{"formula": "(100)-oriented Y2Sc2AlN5 surface", "sg": "C2/m, monoclinic", "case": "14.1 Å thick film", "xc": "HSE", "calculated lowest direct bandgap [eV]": 0.475}
{"formula": "Cr2P", "sg": "Pnma", "xc": "r²SCAN", "ρ × λ (worst axis) [×10⁻¹⁶ Ω m²]": 35.5}